Calculations on rhombohedral AgCoSe₂ (R3m, No. 160) with DFT (r2SCAN) yield an ab-plane hole mass of 1.4 m0 and a hole effective mass along [001] of 1.3 m0.

Calculations on RbPaOSe2 (P21/m) with r2SCAN+rVV10 yield an effective hole mass along a direction tilted 12° from the normal to the a–b plane of 3.5 m0, a hole effective mass along b of 4.3 m0 and a hole effective mass at 12° from the a axis of 8.7 m0.

Calculations on monoclinic Na₂BaCeCl₈ (P2/m, No. 10) with r2SCAN+rVV10 yield a hole effective mass at 5° from the a axis of 0.45 m0 and an effective hole mass along a direction tilted 5° from the normal to the a–b plane of 7.1 m0.

With DFT (r2SCAN), we obtain for ScGaAl2S6 (C2/c) a hole effective mass at 18° from the a axis of 0.62 m0, an effective hole mass along a direction tilted 18° from the normal to the a–b plane of 2.5 m0 and a hole effective mass along b of 9.3 m0.